Calculated properties

crystal & symmetry & system & method & mean linear thermal expansion coefficient from 300 to 1600 K by molecular dynamics with a universal interatomic potential [ppm/°C] \\
\hline
Ni5Al6O14 & C2/m & temperature: 1600 & PET-OMat, by classical dynamics & 12.8 \\